Simulation summary

compound; symmetry; functional; result
HgAsP; C2; r²SCAN+rVV10; "hull distance 101 meV per atom; atomisation energy per atom 2.35 eV atom⁻¹; DOS at EF 0.21 per eV per atom; unrenormalised electronic heat capacity coefficient 1.53 mJ/(mol K²); D_calc 7.53 g/cm³; DFT+SOC formation energy 0.102 eV atom⁻¹"
YRh2Al3; P6/mmm; r²SCAN; "hull distance 57 meV per atom; atomisation energy per atom 5.23 eV atom⁻¹; DOS at EF 0.57 per eV per atom; unrenormalised electronic heat capacity coefficient 8.04 mJ/(mol K²); D_calc 6.13 g/cm³"
tetragonal Pd2AuZn; P4/mmm; r²SCAN; "hull distance 0.0 meV per atom; atomisation energy per atom 3.68 eV atom⁻¹; DOS at EF 0.24 per eV per atom; unrenormalised electronic heat capacity coefficient 2.28 mJ/(mol K²); D_calc 13.1 g/cm³; DFT+SOC formation energy -0.400 eV atom⁻¹"
trigonal Hf3Co8In; P3m1; r²SCAN; "hull distance 44 meV per atom; atomisation energy per atom 5.16 eV atom⁻¹; DOS at EF 0.95 per eV per atom; unrenormalised electronic heat capacity coefficient 26.9 mJ/(mol K²); D_calc 11.36 g/cm³; DFT+SOC formation energy -0.222 eV atom⁻¹"
Sr3Ag2Sn3; Cmcm; r²SCAN; "hull distance 33 meV per atom; atomisation energy per atom 3.21 eV atom⁻¹; DOS at EF 0.44 per eV per atom; unrenormalised electronic heat capacity coefficient 8.32 mJ/(mol K²); D_calc 5.93 g/cm³; DFT+SOC formation energy -0.601 eV atom⁻¹"
cubic NbW2Mo; Fm-3m; r²SCAN; "hull distance 40 meV per atom; atomisation energy per atom 7.04 eV atom⁻¹; DOS at EF 0.43 per eV per atom; unrenormalised electronic heat capacity coefficient 4.04 mJ/(mol K²); D_calc 14.22 g/cm³; DFT+SOC formation energy -0.034 eV atom⁻¹"
Ti2CrCo; P4/mmm; r²SCAN; "hull distance 31 meV per atom; atomisation energy per atom 4.57 eV atom⁻¹; DOS at EF 0.52 per eV per atom; unrenormalised electronic heat capacity coefficient 4.96 mJ/(mol K²); D_calc 6.23 g/cm³"
Y4CuGa12; Im-3m; r²SCAN; "hull distance 35 meV per atom; atomisation energy per atom 3.74 eV atom⁻¹; DOS at EF 0.43 per eV per atom; unrenormalised electronic heat capacity coefficient 17.2 mJ/(mol K²); D_calc 6.62 g/cm³"